Task: estimate the r2SCAN result for Nb6ZnIn in Cmmm.
Answer: reflectance at a wavelength of 450 nm 56 %, reflectance at a wavelength of 550 nm 61 %, reflectance at a wavelength of 633 nm 61 % and reflectance at a wavelength of 650 nm 61 %

Q: What does r2SCAN give for LaIrSiP in P4/nmm?
A: The C11 is 238 GPa, the C12 is 109 GPa, the C13 is 46.7 GPa, the C33 is 179 GPa, the C44 is 47.3 GPa and the C66 is 118 GPa.

Q: What does HSE06 give for RbSn3Sb3 in Cmc2_1?
A: The net magnetization is 0.00 μB/atom.

Q: What does r2SCAN+rVV10 give for C6H6N6O3 in P2_1/m?
A: The occupation n_2p per N atom is 3.0 and the occupied N 2p band center relative to the valence band maximum is -3.96 eV.

Q: What does r2SCAN+U give for Cr2P4O13 in P21/c (at 600 K)?
A: The κ_L,a is 1.7 W/m·K, the b-axis lattice thermal conductivity is 2.0 W/m·K and the LTC along the c-axis is 1.8 W/m·K.

Q: What does HSE06 give for PbAl2GeO6 in C2/c?
A: The calculated band gap is 5.11 eV.

Task: estimate the ensemble Monte Carlo (on r2SCAN's valleys corrected by HSE06) result for CuCd2GaTe4 in I-4 (bands: hse06, direction: fastest, kelvin: 300, field: 100, length: 50).
Answer: peak electron drift velocity 1.23 10⁷ cm/s, electric field to reach 90% of the maximum electron drift velocity 5.6 kV/cm, electric field at peak electron drift velocity 7.8 kV/cm, electron drift velocity reduction from E_peak to 2E_peak 22 %, electron drift velocity at 100 kV/cm 0.44 10⁷ cm/s and average electron energy at 100 kV/cm 0.721 eV

Task: estimate the LDA result for Nb4GeC2Sb in P-6m2 (remark: doubtful: it includes the strain energy of another functional's geometry).
Answer: ΔH_f -0.56 eV per atom

Task: estimate the r2SCAN+rVV10 result for P-3m1 AgScSe2(10-10) on Fd-3m Si(111).
Answer: ideal work of separation (W_sep) 2.11 J m⁻², shortest nearest-neighbour distance across the interface 2.34 angstrom and interface dipole (ID) -0.0263 eV

Task: estimate the r2SCAN+rVV10 shifted to the HSE06 gap result for C28H40B2N8Ni in P-1.
Answer: static refractive index n(0) 1.66, ε_inf 2.77, refractive index at 589 nm 1.68, optical birefringence (λ → ∞) 0.108, birefringence (λ = 589 nm) 0.114 and Abbe number (ν_d) 54

Task: estimate the r2SCAN+rVV10 result for C15H17N3O4 in P-1.
Answer: electron effective mass for density of states calculations 9.4 m_0, 300 K effective density of conduction-band states N_C 7.3e+20 cm⁻³, energy separation to the next conduction band 0.00 eV, effective mass (holes) 9.4 m_0, valence-band density-of-states effective mass 7.2 m_0 and effective valence band density of states (300 K) 4.8e+20 cm⁻³

Task: estimate the r2SCAN result for Ca5YS6 in C2/m.
Answer: occupation n_4d per Y atom 2.0, occupation n_3p per S atom 5.3 and occupied S 3p band centre relative to E_F -4.76 eV